First-principles data

When trigonal Pt2Pd3Si4 (P3m1, trigonal) is calculated with HISS, the unit cell volume is 141.4 Å³, the number of atoms in the cell is 9 and the volume per atom is 15.72 Å³.
We ran PET-OMat-S (machine-learned potential) on trigonal NiCo4Pd (P3m1, trigonal) and found that its cell volume is 70.32 Å³ and its number of atoms in the cell is 6.
We ran r2SCAN+rVV10 on orthorhombic Ba2TeSe3 (Immm, orthorhombic) and found that its conventional cell volume is 398.2 Å³ and its number of formula units Z is 2.
We ran LDA on monoclinic CdSn2O2Br2 (C2/m, monoclinic) and found that its unit-cell volume is 298.7 Å³, its number of formula units Z is 2 and its volume per atom is 21.33 Å³.
We ran PET-OMat-S (machine-learned potential) on tetragonal Ni2Zn2SbAs (P4mm, tetragonal) and found that its volume of the unit cell is 91.52 Å³ and its number of formula units Z is 1.
When tetragonal Cu2ZnO4 (I4_1/amd, tetragonal) is calculated with MACE-MPA-0 (machine-learned potential), the unit cell volume (Z = 4) is 329.3 Å³ and the volume per atom is 11.76 Å³.
When rhombohedral TlZn2TaO6 (R3, rhombohedral) is calculated with r2SCAN+rVV10, the volume of the unit cell (hexagonal axes) is 348.6 Å³ and the number of atoms in the cell is 30.
We ran LDA on In4HfZrSi2O14 (Cm) and found that its volume of the unit cell is 577.7 Å³ and its number of atoms in the cell is 44.
When tetragonal BaLaO (P4/nmm, tetragonal) is calculated with r2SCAN, the volume of the conventional unit cell (6 atoms) is 235.0 Å³.
We ran PBEsol on monoclinic Cu21OTe16 (Pm, monoclinic) and found that its cell volume is 739.1 Å³ and its number of formula units Z is 1.
When tetragonal Ta3Pt4 (I4/mmm, tetragonal) is calculated with r2SCAN, the unit cell volume is 230.6 Å³ and the number of formula units Z is 2.
We ran PET-OMat-S (machine-learned potential) on rhombohedral SnSi3 (R3m, rhombohedral) and found that its volume of the conventional unit cell (hexagonal axes) is 574.5 Å³ and its number of formula units Z is 6.
When tetragonal Zr3SiO8 (I-42m, tetragonal) is calculated with r2SCAN+rVV10, the volume of the conventional unit cell is 256.1 Å³ and the number of formula units Z is 2.
We ran revPBE on monoclinic Sn4Ge3Si5 (Cm, monoclinic) and found that its cell volume V (24 atoms) is 704.1 Å³.
We ran r2SCANh on Sr8Ag7Cu(AsO4)8 (Cmm2) and found that its volume of the unit cell is 1682 Å³ and its number of atoms in the cell is 112.
We ran PBE on hexagonal LaCo2Pt3 (P6/mmm, hexagonal) and found that its cell volume (Z = 1) is 103.8 Å³.